Simulation summary

## (01-15)-oriented Cs₆BeBi₂Te surface (R-3m, No. 166)
r2SCAN+rVV10 results
surface energy σ: 0.23 J/m^2

## LaRuGeN (P4/nmm)
DFT (r2SCAN) results
Vzz at the La nucleus: -17.2 ×10²¹ V/m²
asymmetry parameter of the electric field gradient at La: 0.00
abs(CQ) for La: 85.9 MHz
highest pure quadrupole resonance frequency of lanthanum: 18.4 MHz
Vzz at the Ru nucleus: 8.09 ×10²¹ V/m²
asymmetry parameter of the electric field gradient at Ru: 0.00

## MgCd₄S₅ (I-4, No. 82)
Boltzmann equation in the hybrid HSE06 results
coherence fraction κC/κL at 300 K (HSE06, BTE): 1.03 %
max-to-min anisotropy ratio of the phonon thermal conductivity at 300 K from HSE06 BTE calculations: 1.16
lowest directional lattice thermal conductivity at 300 K from the Boltzmann transport equation with HSE06: 8.48 W/m·K
mean fractional phonon linewidth ⟨Γ/ω⟩ at T = 300 K from HSE06: 1.3 %
mean phonon thermal conductivity at 300 K from Boltzmann transport with the HSE06 hybrid functional: 9.40 W/m·K

## Zr₆CO₂ (P-31m, No. 162)
DFT (r2SCAN) results
Fermi-level DOS projected onto Zr 4d orbitals (per eV per Zr atom): 1.02
Fermi-level DOS projected onto C 2p orbitals (per eV per C atom): 0.23
Fermi-level DOS projected onto O 2p orbitals (per eV per O atom): 0.091

## ZrCu₂Cd (Fm-3m, No. 225)
WC results
near-Fermi-level density of states (DOS, window half-width ≈ 0.2 eV): 0.367 states/eV per atom
⟨vF⟩: 5.423 10⁵ m/s

## Ba₄GaI₂Br (P2/m, No. 10)
r2SCAN+rVV10 results
Fermi-level DOS projected onto Ba 5d orbitals (per eV per Ba atom): 0.51
Fermi-level DOS projected onto Ga 4s orbitals (per eV per Ga atom): 0.003
Fermi-level DOS projected onto Ga 4p orbitals (per eV per Ga atom): 0.69
Fermi-level DOS projected onto I 5p orbitals (per eV per I atom): 0.023
Fermi-level DOS projected onto Br 4p orbitals (per eV per Br atom): 0.015

## Rb₂NaInCl₆ (Fm-3m, No. 225)
revTPSS results
average volume per atom: 29.3 Å3/atom

## C₁₀H₁₆O₁₀Zn (P-1, No. 2), hole carriers
r2SCAN with spin–orbit coupling results
remark: The holes are so heavy that they may hop rather than move in bands, which the calculation assumes
thermoelectric power at 900 K and a carrier density of 1e+18 cm⁻³: 741 μV/K
thermoelectric power at 900 K and a carrier density of 1e+19 cm⁻³: 543 μV/K
thermoelectric power at 900 K and a carrier density of 1e+20 cm⁻³: 343 μV/K
thermoelectric power at 900 K and a carrier density of 1e+21 cm⁻³: 135 μV/K

## La₂Ag₂SbP (P-6m2, No. 187)
DFT (r2SCAN) results
formation energy from the elements: -0.84 eV per atom

## Ba3PrRhO6 (R-3c)
DFT (r2SCAN) results
remark: 4f levels left out
theoretical Eg (direct): 2.31 eV

## berndtite (tin disulfide) (P-3m1, No. 164)
hybrid DFT (HSE06) results
theoretical Eg: 2.32 eV
experiment: band gap 2.22 eV (hexagonal, 300 K)

## MnTe2 (Cmcm), neutral C interstitial, 24-atom cell, Mn-rich
rVV10 results
formation energy E_f: 2.81 eV